First-principles data

Q: What does r2SCAN+rVV10 give for Ca8Ga2As2Se7 in P-3m1?
A: The magnetic moment per atom is 0.00 μB per atom.

Q: What does r²SCAN give for MgAgAu2 in I-4m2, tetragonal?
A: The Ag 4d orbital occupancy per atom is 9.9, the centre of gravity of the occupied Ag 4d states with respect to the Fermi energy is -5.01 eV, the Au 5d orbital occupancy per atom is 9.8 and the centre of gravity of the occupied Au 5d states with respect to the Fermi energy is -4.72 eV.

Q: What does GGA-PBEsol give for Pb substituting for Ga in Pt5GaP in P4/mmm (1 in 4)?
A: The energy of substitution is 1.84 eV.

Q: What does r2SCAN with HSE06 band edges give for antisite K on the Zn sublattice in Ruddlesden-Popper K3Zn2F7 (remark: further charges may be stable)?
A: The ZPL energy for electron capture by the 0 charge state is 4.86 eV, the lattice reorganization energy λ (e⁻ capture, initial q = 0) is 1.52 eV, the mean phonon energy of the q → q − 1 electron-capture transition with q = 0 is 64 meV, the lower bound on the HR factor for electron capture at charge 0 is 23.7, the classical electron capture barrier for charge state 0 is 1.84 eV and the luminescence band maximum for radiative capture of an electron by the defect with charge 0 is 3.34 eV.

Q: What does r²SCAN give for the (111) surface plane of perovskite-type SmRh3B (terminated by a half layer of B over SmRh3)?
A: The surface energy is 2.13 J m-2.

Q: What does r²SCAN give for the (010) surface plane of PbHfO3 in P21/m, monoclinic (10.3 Å thick film)?
A: The conduction band minimum below the vacuum level is 2.13 eV.

Task: estimate the r²SCAN result for SrPd2Sb2 in P21/m, monoclinic.
Answer: EFG tensor eigenvalue V_zz for Sr 1.16 ×10²¹ V/m², η of the EFG at Sr 0.18, magnitude of the Sr quadrupole coupling constant 8.53 MHz and highest nuclear quadrupole resonance frequency of strontium 1.42 MHz

Q: What does r²SCAN give for YMg4Ga2 in P42/mnm, tetragonal?
A: The average volume of yttrium atoms by Bader partitioning is 19.3 Å^3 and the average volume of gallium atoms by Bader partitioning is 45.6 Å^3.

Task: estimate the r²SCAN result for KNpV2O8 in C2/m.
Answer: Np atomic magnetic moment μ(Np) 1.77 Bohr magnetons

Task: estimate the DD-RSH-CAM result for CsKCa2Bi2 in P4mm, tetragonal.
Answer: calculated energy gap 1.68 eV

Task: estimate the r²SCAN result for MnFeNiSi in F-43m, cubic.
Answer: N_3d(E_F) of Mn in states/(eV·Mn atom) 0.29, N_3d(E_F) of Fe in states/(eV·Fe atom) 0.53, N_3d(E_F) of Ni in states/(eV·Ni atom) 0.10 and N_3p(E_F) of Si in states/(eV·Si atom) 0.14

Q: What does r²SCAN give for LaAg4Ga2 in Cmmm, orthorhombic?
A: The elastic constant C44 is 41.8 GPa, the elastic constant C55 is 23.3 GPa and the elastic constant C66 is 42.6 GPa.

Task: estimate the r²SCAN result for ordered Ag3Ga0.25Al0.75 in P4/mmm, tetragonal.
Answer: CIELAB lightness L* 91, a* coordinate in CIELAB color space -1, b* (CIELAB color) 9 and C* (CIELAB color) 9

Task: estimate the r2SCAN-L result for VGaFe2 in P4/mmm, tetragonal (lattice fixed to that of VGaRu2) (remark: doubtful).
Answer: largest on-site spin moment 2.110 Bohr magnetons

Task: estimate the r²SCAN result for Nb2Ni7 in C2/m, monoclinic (remark: metallic, and in good metals electrons carry most of the heat).
Answer: B/G 2.57, longitudinal sound velocity v_L 6.22 km/s, transverse sound velocity 3.15 km/s, v_m 3.53 km/s, Debye temperature θ_D 460 K and κ_L,min 1.3 W/(m·K)

Q: What does r2SCAN+rVV10 shifted to the HSE06 gap give for C4H12F2Ga2N2O8P2 in P-1, triclinic?
A: The n(0) is 1.61, the ε_∞ is 2.60, the n at 589 nm is 1.62, the long-wavelength birefringence is 0.011, the double refraction for 589 nm light is 0.011 and the ν_d is 82.

Q: What does r²SCAN give for Sc4CoSn in C2/c, monoclinic?
A: The N_3d(E_F) of Sc in states/(eV·Sc atom) is 0.65, the N_3d(E_F) of Co in states/(eV·Co atom) is 0.20, the N_5s(E_F) of Sn in states/(eV·Sn atom) is 0.017 and the N_5p(E_F) of Sn in states/(eV·Sn atom) is 0.22.

Task: estimate the r²SCAN result for Zr2NiPdAg2In2 in P-4m2, tetragonal.
Answer: shear elastic modulus 35.2 GPa, Young's modulus 97.0 GPa, Poisson coefficient 0.38, D_calc 9.19 g/cc, K 133 GPa and A^U 3.7

Q: What does HSE06 give for PmBr2Cl in Cmcm, orthorhombic (remark: 4f levels left out)?
A: The calculated energy gap is 4.13 eV.

Task: estimate the r2SCAN+SOC result for PbC10N2H8Br2 in C2/m, monoclinic.
Answer: SOC-induced valence-band spin splitting 0.00 meV, spin-splitting parameter α of the valence band 0.00 eV Å, spin splitting of the conduction band 0.00 meV and spin-splitting coefficient α for conduction electrons 0.00 eV Å

Q: What does r²SCAN give for NaBi3V2O10 in P1?
A: The formation energy is -2.01 eV atom⁻¹.

Task: estimate the HSE06+D3 result for an atomically thin sheet of PH4I in P4/nmm, tetragonal (2 monolayers).
Answer: cleavage energy 0.70 J m-2

Task: estimate the r2SCANh result for Ba31CaTi7SiN32 in P1, triclinic.
Answer: formation energy -1.00 eV atom⁻¹

Q: What does LDA give for CaRh2O6 in P-31m?
A: The mean density of states in a window of roughly ±0.2 eV centred on E_F is 0.919 states/eV per atom, the near-E_F spin polarization is 28.68 % and the largest on-site spin moment is 0.426 Bohr magnetons.